C₁₆H₃₆Ag₂N₈O₈ in #2 was studied in r²SCAN+rVV10, where its intralayer electron effective mass equals 1.3 mₑ, its density-of-states mass of conduction electrons equals 1.2 mₑ, its 300 K effective density of conduction-band states NC equals 3.3e+19 per cm³, its energy separation between the two lowest conduction bands equals 0.51 eV, its effective mass of a hole (m*h) equals 12 mₑ and its in-plane effective mass of holes equals 8.2 mₑ.
NaPr₂OsO₆ in #14 (T/K = 600) was studied in DFT (r2SCAN), where its intragrain lattice thermal conductivity along a for a grain size of 100 nm equals 1.7 W/m-K, its κL ∥ b (within one 100 nm grain) equals 1.7 W/m-K and its single-grain lattice thermal conductivity κl (c axis, 100 nm grain) equals 1.5 W/m-K.
Within DFT (r2SCAN), Mg₃Ag₆Ga in #11 is found to have a nearest-neighbour bond length d(Ag–Ga) of 2.70 Å, a nearest-neighbour bond length d(Mg–Ag) of 2.78 Å and a dNN(Ag–Ag) of 2.82 Å.
Within r²SCAN+U, FeGa2VO6 in C2/c is found to have an average volume per atom of 11.0 Å³/atom.